DFT results

* Ba5CrN5 [C2/m], at 300 K: r2SCAN+rVV10 cubic forces at classical thermal displacements percent of harmonic 15, four phonon percent of heat carrying phonons scattering 4, tunnelling percent of conductivity 7
* Ge3Mn2O8 [C2/m], T = 300 K: r2SCAN+U cubic forces at classical thermal displacements percent of harmonic 13, four phonon percent of heat carrying phonons scattering 4, tunnelling percent of conductivity 4
* Mg3N2 [R-3c], T = 600 K: r2SCAN cubic forces at classical thermal displacements percent of harmonic 21, four phonon percent of heat carrying phonons scattering 7, tunnelling percent of conductivity 8
* RuPS [P21/c], at 300 K: r2SCAN cubic forces at classical thermal displacements percent of harmonic 10, four phonon percent of heat carrying phonons scattering 1, tunnelling percent of conductivity 0.00
* Al2CNb3 [P4132], T = 300 K: r2SCAN cubic forces at classical thermal displacements percent of harmonic 11, four phonon percent of heat carrying phonons scattering 2, tunnelling percent of conductivity 1
* PdCrSnO6 [P42nm], at 300 K: r2SCAN cubic forces at classical thermal displacements percent of harmonic 14, four phonon percent of heat carrying phonons scattering 3, tunnelling percent of conductivity 2
* ErLaO3 [Pnma], T = 300 K: r2SCAN cubic forces at classical thermal displacements percent of harmonic 15, four phonon percent of heat carrying phonons scattering 23, tunnelling percent of conductivity 22
* Br2HLa [P63/mmc], T = 600 K: r2SCAN+rVV10 cubic forces at classical thermal displacements percent of harmonic 29, four phonon percent of heat carrying phonons scattering 18, tunnelling percent of conductivity 2
* Er2Si2O7 [P21/c], at 300 K: r2SCAN cubic forces at classical thermal displacements percent of harmonic 13, four phonon percent of heat carrying phonons scattering 9, tunnelling percent of conductivity 5
* rhombohedral O4SrU, T = 600 K: r2SCAN cubic forces at classical thermal displacements percent of harmonic 18, four phonon percent of heat carrying phonons scattering 8, tunnelling percent of conductivity 10
* GePdS [Pca21], T = 300 K: r2SCAN cubic forces at classical thermal displacements percent of harmonic 15, four phonon percent of heat carrying phonons scattering 3, tunnelling percent of conductivity 0.00
* double perovskite O6SbSr2Y, T = 300 K: r2SCAN cubic forces at classical thermal displacements percent of harmonic 14, four phonon percent of heat carrying phonons scattering 10, tunnelling percent of conductivity 12